Compound	Space group	Functional	Result
MgCo5MnO12	P1	r2SCAN+U+rVV10	magnitude of C_Q(Mn) 22.5 MHz; highest zero-field quadrupole resonance frequency of the Mn nuclei 6.49 MHz
Ba4InP4	No. 137	r2SCAN+rVV10	DOS-weighted average of E − E_F over occupied P 3p states -0.96 eV
K3HTe	No. 221	r2SCAN+rVV10	average net Bader charge per K atom 0.77 e; average net Bader charge per H atom -0.76 e; average net Bader charge per Te atom -1.54 e
W2Fe3Ga2	No. 160	r²SCAN	net spin moment 0.00 μ_B/atom